Q: What does DFT-PBEsol give for W2Os2Pt in Cmcm?
A: The unit cell volume (Z = 4) is 294.8 Å³ and the volume per atom is 14.74 Å³.

Task: estimate the optB86b-vdW result for W₅Nb₃ in Im3̄m.
Answer: unit cell volume 264.2 Å³ and number of atoms in the cell 16

Task: estimate the PET-OMat-S (machine-learned potential) result for Y₂S₃ (yttrium(III) sulfide) in C2/m.
Answer: unit cell volume (20 atoms) 519.7 Å³

Task: estimate the MS0 result for AlZnPt₂Sr in I4̄m2.
Answer: unit cell volume 195.6 Å³ and number of formula units Z 2

Q: What does DFT (LDA) give for PtSrO₃ in Cmcm?
A: The unit cell volume (Z = 4) is 238.3 Å³.

Q: What does HISS give for WPtRh in P4/nmm?
A: The unit cell volume (Z = 2) is 88.10 Å³.

Task: estimate the MACE-MPA-0 (machine-learned potential) result for ZnHg₂Te₃ in Imm2.
Answer: unit cell volume (Z = 2) 413.6 Å³

Task: estimate the DFT-PBEsol result for AlCu₂Co₂ in R3̄m.
Answer: unit cell volume (hexagonal axes, Z = 3) 167.9 Å³

Q: What does MACE-MPA-0 (machine-learned potential) give for CuGaS2 in R3m?
A: The unit cell volume (hexagonal axes, 12 atoms) is 212.5 Å³.

Task: estimate the r2SCAN+rVV10 result for PdH₆C₄O₄ (palladium(II) acetate) in P2₁/m.
Answer: unit cell volume (30 atoms) 324.6 Å³

Q: What does r2SCAN+rVV10 give for C₁₄H₁₅N₃S in P1̄?
A: The unit cell volume is 629.0 Å³, the number of formula units Z is 2 and the volume per atom is 9.530 Å³.

Task: estimate the LAK result for MgKP in P6₃/mmc.
Answer: unit cell volume (6 atoms) 163.0 Å³ and volume per atom 27.17 Å³

Q: What does DFT-r2SCAN give for OsLa₃ in Pnma?
A: The unit cell volume (Z = 4) is 502.2 Å³.

Q: What does DFT-r2SCAN give for OsInCa₂O₆ in P2₁/c?
A: The unit cell volume is 244.8 Å³ and the number of formula units Z is 2.

Q: What does DFT-r2SCAN give for Th₈FeS₁₇ in C2/m?
A: The unit cell volume is 1251 Å³ and the number of atoms in the cell is 52.

Q: What does DFT-PBEsol give for Cr₂Nb₅TiC₄ in Pm?
A: The unit cell volume is 150.3 Å³, the number of formula units Z is 1 and the volume per atom is 12.52 Å³.

Q: What does DFT-r2SCAN give for Sn (tin) in P4₃2₁2?
A: The unit cell volume is 374.0 Å³ and the number of atoms in the cell is 12.

Q: What does PET-OMat-S (machine-learned potential) give for CoLu in Pm3̄m?
A: The unit cell volume (2 atoms) is 34.52 Å³ and the volume per atom is 17.26 Å³.

Q: What does DFT-HSE06 give for ReSrTeO₆ in P312?
A: The unit cell volume (9 atoms) is 132.7 Å³.

Q: What does DFT-r2SCAN give for LaRuSbO6 in P312?
A: The unit cell volume (Z = 1) is 124.7 Å³.

Task: estimate the PET-OMat-S (machine-learned potential) result for SnAlZn₂Ba in Fmm2.
Answer: unit cell volume 495.5 Å³, number of formula units Z 4 and volume per atom 24.78 Å³

Task: estimate the DFT-r2SCAN result for In₃Li₂Ge₃ in P3m1.
Answer: unit cell volume 184.2 Å³, number of formula units Z 1 and volume per atom 23.02 Å³

Q: What does DFT-PBEsol give for CuPt₂Ta in Pmmm?
A: The unit cell volume is 58.58 Å³, the number of atoms in the cell is 4 and the volume per atom is 14.64 Å³.

Task: estimate the DFT-r2SCAN result for MgV2O5(SO4) in P4/nmm.
Answer: unit cell volume (26 atoms) 371.8 Å³ and volume per atom 14.30 Å³

Q: What does DFT-r2SCAN give for Hg4SSe2Te in R3m?
A: The unit cell volume (hexagonal axes) is 724.6 Å³ and the number of atoms in the cell is 24.

Task: estimate the PET-OMat-S (machine-learned potential) result for Hf3Si2 in P4/mbm.
Answer: unit cell volume 181.0 Å³ and number of formula units Z 2

Task: estimate the DFT-PBEsol result for Na4MgZnCl4Br4 in Immm.
Answer: unit cell volume 708.7 Å³ and number of formula units Z 2

Task: estimate the DFT-PBE result for TaMoN2 in P-6m2.
Answer: unit cell volume 42.54 Å³ and number of atoms in the cell 4

Task: estimate the DFT-r2SCAN result for Cs₆LaScAs₄O₁₆ in Pm.
Answer: unit cell volume 515.5 Å³, number of atoms in the cell 28 and volume per atom 18.41 Å³

Q: What does r2SCAN+rVV10 give for ScFrS₂ in R3̄m?
A: The unit cell volume (hexagonal axes, Z = 3) is 315.5 Å³ and the volume per atom is 26.29 Å³.

Task: estimate the PET-OMat-S+D3(BJ) (machine-learned potential) result for Ga₂SeS in P6̄m2.
Answer: unit cell volume 183.8 Å³ and number of formula units Z 2

Task: estimate the DFT-HSE06 result for Au₄Ge in P4/nbm.
Answer: unit cell volume (10 atoms) 185.5 Å³